Calculations on Pb<sub>5</sub>Cu<sub>2</sub>(CO<sub>3</sub>)(SO<sub>4</sub>)<sub>3</sub>(OH)<sub>6</sub> in Pmn2<sub>1</sub> with r2SCAN+rVV10 yield a nearest-neighbour bond length d(H–O) of 0.97 angstrom, a nearest-neighbour bond length d(C–O) of 1.28 angstrom, a nearest-neighbour bond length d(S–O) of 1.48 angstrom, a nearest-neighbour bond length d(Cu–O) of 1.95 angstrom and a nearest-neighbour bond length d(Pb–O) of 2.36 angstrom.

With DFT (r2SCAN), we obtain for KEuMo2O8 in P-1 (at 300 K) a third- to second-order force ratio F<sub>3</sub>/F<sub>2</sub> in percent at classical thermal displacements of 15, a % of heat-carrying phonon scattering from 4ph processes of 11 and a percent of lattice heat conduction due to interband phonon tunneling of 25.

With DFT (r2SCAN), we obtain for Y<sub>2</sub>RhPt<sub>3</sub>Al<sub>4</sub> in P-4m2 an average Bader volume of Y of 15.4 Å³, an average Bader volume of Rh of 24.1 Å³, an average Bader volume of Pt of 32.8 Å³ and an average Bader volume of Al of 6.8 Å³.

Calculations on Sc<sub>4</sub>BiTe<sub>4</sub> in C2/m with PET-MAD-S 1.6 (machine-learned potential) yield a lowest zone-center optical phonon frequency (negative if imaginary) of 56.47 cm-1.